First-principles data

Within r²SCANh, NiAl3V4O16 (space group P-1, no. 2) is found to have a unit cell volume (24 atoms) of 258.0 Å³.
BiGa2OF7 (space group Imm2, no. 44) was studied in r2SCAN meta-GGA, where its unit cell volume equals 311.5 Å³, its number of formula units Z equals 2 and its volume per atom equals 14.16 Å³.
Within r²SCAN+rVV10, SiS2 (silicon disulfide) (space group P-4m2, no. 115) is found to have a unit cell volume (3 atoms) of 63.21 Å³ and a volume per atom of 21.07 Å³.
Within r2SCAN meta-GGA, Pt10NiPd (space group P2/m, no. 10) is found to have a unit cell volume (12 atoms) of 182.1 Å³.
Within rev-vdW-DF2, HgPbS (space group P3m1) is found to have a unit cell volume of 89.35 Å³ and a number of atoms in the cell of 3.
Within DFT (PBEsol), BaTiS2O (space group P4/mmm, no. 123) is found to have a unit cell volume of 93.21 Å³ and a number of formula units Z of 1.
Within SevenNet-0 (machine-learned potential), HfTiN2O (space group I4mm, no. 107) is found to have a unit cell volume of 159.0 Å³, a number of formula units Z of 2 and a volume per atom of 15.90 Å³.
BaCaCu2Si2 (space group P-3m1, no. 164) was studied in r2SCAN meta-GGA, where its unit cell volume equals 134.8 Å³, its number of formula units Z equals 1 and its volume per atom equals 22.47 Å³.
AlVCl4I2 (space group C2/m) was studied in rVV10, where its unit cell volume (Z = 2) equals 457.6 Å³.
Within r2SCAN meta-GGA, Pb4Pt2Sb2O13 (space group Imm2, no. 44) is found to have a unit cell volume of 575.4 Å³ and a number of formula units Z of 2.
Mg6SiGe3 (space group Cm, no. 8) was studied in r2SCAN meta-GGA, where its unit cell volume equals 779.7 Å³ and its number of formula units Z equals 4.
AlB2-type tantalum diboride (space group P6/mmm, no. 191) was studied in r2SCAN meta-GGA, where its unit cell volume (3 atoms) equals 27.33 Å³.